At the r2SCAN meta-GGA level, monoclinic Ca(ClO2)2 (#5) shows a magnetic moment of 0.00 μB/atom.
According to r2SCAN+rVV10, rhombohedral Sr2Y2As3Cl (#166) has a magnetic moment of 0.00 μB/atom.
According to r2SCAN+U, LiYVO4 (Pbcm) has a magnetic moment of 0.00 μB/atom.
According to PBE+D3, FeOCl-type HfNCl has a magnetic moment of 0.00 μB/atom.
At the r2SCAN+rVV10 level, tetragonal Rb5NaI4 (#87) shows a magnetic moment of 0.00 μB/atom.
According to r2SCAN meta-GGA, Eu2Ta5O9 (P4/mmm) (remark: the magnetic order is undecided) has a magnetic moment of 0.86 μB/atom.
At the r2SCAN+rVV10 level, Ti6Si2B (P-62m) shows a magnetic moment of 0.00 μB/atom.
According to r2SCAN meta-GGA, rhombohedral SmBN2 (#166) (remark: 4f moments left out) has a magnetic moment of 0.00 μB/atom.
At the r2SCAN meta-GGA level, monoclinic NaSr3Mg4Rh2 (#6) shows a magnetic moment of 0.00 μB/atom.
According to r2SCAN meta-GGA, LaBO3 (R3m) has a magnetic moment of 0.00 μB/atom.
At the r2SCAN meta-GGA level, monoclinic BaAcScHfO6 (#4) shows a magnetic moment of 0.00 μB/atom.
According to r2SCAN meta-GGA, rhombohedral Co3Ni3Pt2 (#166) has a magnetic moment of 1.13 μB/atom.
According to HSE06 hybrid DFT, CaTm2O4 (Pnma) (remark: 4f moments left out) has a magnetic moment of 0.00 μB/atom.
At the r2SCAN+U level, orthorhombic Fe2W3O12 shows a magnetic moment of 0.00 μB/atom.
At the r2SCAN meta-GGA level, hexagonal Sr2Pt2SiP (#187) shows a magnetic moment of 0.00 μB/atom.
According to r2SCAN meta-GGA, GdPt3Si (P4mm) (remark: the magnetic order is undecided) has a magnetic moment of 0.00 μB/atom.
At the r2SCAN+D4 level, Bi7Sb (R3m) shows a magnetic moment of 0.00 μB/atom.
At the r2SCAN+U+rVV10 level, rhombohedral MnTeBr6 (#146) (remark: the magnetic order is undecided) shows a magnetic moment of 0.00 μB/atom.
According to rVV10, tetragonal BaNi2PAs (#99) (spins alternating (100) planes) has a magnetic moment of 0.00 μB/atom.
At the r2SCAN meta-GGA level, orthorhombic Ta2Nb3 (#69) shows a magnetic moment of 0.00 μB/atom.
According to r2SCAN meta-GGA, monoclinic Na2MgFeF6 (#12) (remark: the magnetic order is undecided) has a magnetic moment of 0.40 μB/atom.
According to HSE06 hybrid DFT, monoclinic CsTl2GaF6 (#11) has a magnetic moment of 0.00 μB/atom.
According to r2SCAN+rVV10, beta-K2Te2 has a magnetic moment of 0.00 μB/atom.
According to r2SCAN meta-GGA, EuYAl2O6 (Pmn21) has a magnetic moment of 0.60 μB/atom.
At the DFT (PBE) level, tetragonal TiCo3 (#139) shows a magnetic moment of 0.76 μB/atom.
At the r2SCAN meta-GGA level, monoclinic LiSb3O8 (#14) shows a magnetic moment of 0.00 μB/atom.
According to HSE06 hybrid DFT, trigonal SrSnTeO6 (#149) has a magnetic moment of 0.00 μB/atom.
At the r2SCAN meta-GGA level, tetragonal Hf3Ir5B2 (#127) shows a magnetic moment of 0.00 μB/atom.
At the r2SCAN meta-GGA level, cubic PrMnCo4 (#216) (remark: 4f moments left out) shows a magnetic moment of 1.69 μB/atom.
According to r2SCAN+rVV10, tetragonal La2Bi (#139) has a magnetic moment of 0.31 μB/atom.
At the DFT (PBE) level, tetragonal YCoIrGa2 (#129) shows a magnetic moment of 0.00 μB/atom.
According to r2SCAN+rVV10, tetragonal HfTi2O6 (#136) has a magnetic moment of 0.00 μB/atom.